| formula | symmetry | system | theory | remark | result |
|---|---|---|---|---|---|
| AcMg$_{2}$Ag | Cmcm | - | r2SCAN | - | width of the hyperbolic region 0.00 eV; interband ε$_{2}$ averaged over 800–2500 nm 41 |
| BaNiN$_{3}$ | C2/m | p-type conduction | HSE06+SOC | - | S at carrier concentration 1e+18 cm⁻³ and T = 900 K 788 μV K⁻¹; S at carrier concentration 1e+19 cm⁻³ and T = 900 K 591 μV K⁻¹; S at carrier concentration 1e+20 cm⁻³ and T = 900 K 393 μV K⁻¹; S at carrier concentration 1e+21 cm⁻³ and T = 900 K 198 μV K⁻¹ |
| Li$_{2}$SiF$_{6}$ | P-31m | - | r2SCAN+rVV10 | doubtful | reciprocal of the direction-averaged inverse hole effective mass 6.415 mₑ |
| Ca$_{2}$Ni$_{4}$GeP$_{3}$ | P-4m2 | - | r2SCAN | - | unscreened Drude plasma energy 4.64 eV; unscreened plasma energy (minimum over polarisation directions) 4.00 eV; ħω of the lowest plasmon 17.59 eV; quasi-static Q$_{LSPR}$ (−ε$_{1}$/ε$_{2}$) at 633 nm 0.38; solar absorptivity of the opaque material 42 %; luminous transmittance T$_{lum}$ for a 10 nm thin film 43 % |
| NbVO$_{4}$ | P2$_{1}$/c | - | r2SCAN+U | - | average vibrational frequency of the niobium atoms 227 cm^-1; average vibrational frequency of the vanadium atoms 289 cm^-1; average vibrational frequency of the oxygen atoms 433 cm^-1 |
| Ba$_{3}$V$_{2}$N$_{4}$ | Imma | - | r2SCAN | - | EFG tensor eigenvalue V$_{zz}$ for V -4.90 ×10²¹ V/m²; asymmetry parameter of the electric field gradient at V 0.85; magnitude of e²qQ/h at the V site 6.17 MHz; highest zero-field quadrupole resonance frequency of the V nuclei 1.22 MHz |
| CaY$_{2}$Pt$_{9}$ | R-3m | - | r2SCAN | - | bulk modulus 181 GPa |
| ordered CaI$_{0.5}$Br$_{1.5}$ | R-3m | - | r2SCAN+rVV10 shifted to the HSE06 gap | - | zero-frequency electronic refractive index 1.80; electronic part of the relative permittivity (ε$_{el}$) 3.25; 589 nm refractive index 1.84; Δn (long-wavelength limit) 0.019; optical birefringence at 589 nm 0.021; V-number 32 |
| AgIrF$_{6}$ | I-4m2 | - | r2SCAN | - | energy above the convex hull 56 meV atom⁻¹; cohesive energy 3.46 eV/atom; density 5.73 g cm⁻³; SOC-corrected formation energy -1.557 eV/atom |
| SrPtZn2 | R-3m | - | r2SCAN | - | luminous transmittance T$_{lum}$ for a 10 nm thin film 45 %; width of the hyperbolic region 0.00 eV; interband ε$_{2}$ averaged over 800–2500 nm 25 |
| alpha-AgSbS$_{2}$ | C2/c | - | r2SCAN | - | electron effective mass m* 0.71 mₑ |
| Zr$_{2}$AuAg | P4mm | - | HSE06 | - | average DOS within approximately ±0.2 eV of the Fermi level 0.444 states/eV per atom; mean Fermi velocity ⟨v$_{F}$⟩ 5.483 10⁵ m/s |